* CuYSrSe2S (Cmcm, #63): HSE06 + spin-orbit coupling undoped electrical conductivity over relaxation time at 900 K 3.4e-05 ×10¹⁸ per Ω m s